First-principles data

Within HSE06, Ag16Ge7RuO24 (space group P1) is found to have a magnetic moment per formula unit of 0.00 μB.
Within PBEsol+SOC, CoNi3Ag2 (space group P2/m) (remark: another spin order may be lower) is found to have a magnetic moment per formula unit of 3.31 μB.
CdMnTe2 (space group P-3m1) was studied in PBE (remark: not the ground state), where its magnetic moment per formula unit equals 4.88 μB.
Within PBEsol, Co2PdPtFe8 (space group C2/m) (remark: another spin order may be lower) is found to have a magnetic moment per formula unit of 24.81 μB.
Within r2SCAN, BiVS4 (space group P-6m2) (remark: another spin order may be lower) is found to have a magnetic moment per formula unit of 1.02 μB.
Cs2OsWO8 (space group I-42m) was studied in r2SCAN, where its magnetic moment per formula unit equals 0.00 μB.
Within r2SCAN, NaY2CuSe4 (space group R3m) is found to have a magnetic moment per formula unit of 0.00 μB.
Re2Pt2N (space group P63/mmc) was studied in r2SCAN, where its magnetic moment per formula unit equals 0.00 μB.